Computed values

Q: What does PBEsol give for AgAsSe (P-3m1)?
A: The direction-averaged ω<sub>p</sub> is 2.731 eV, the ab-plane unscreened plasma frequency is 3.056 eV, the Drude plasma energy ħω_p along the c axis is 1.921 eV, the (ρλ)_avg over directions is 27.54 10⁻¹⁶ Ω m², the bulk resistivity × MFP, basal plane is 23.38 10⁻¹⁶ Ω m² and the out-of-plane (c-axis) ρλ product is 42.74 10⁻¹⁶ Ω m².